Computed values

Within PBEsol, Mo1 Nb1 Ni1 W1 (space group F-43m) (remark: doubtful) is found to have a phonon-limited resistivity at 300 K of 67.7 μΩ cm.

Ir1 Ru5 (space group R32) was studied in PBEsol, where its phonon-limited resistivity at 300 K equals 7.2 μΩ cm.

L12 ScAl3 was studied in PBEsol, where its phonon-limited resistivity at 300 K equals 6.3 μΩ cm.

Within PBEsol, TaNbMo2 (space group Fm-3m) (on the lattice of TaWMo2) is found to have a phonon-limited resistivity at 300 K of 3.8 μΩ cm.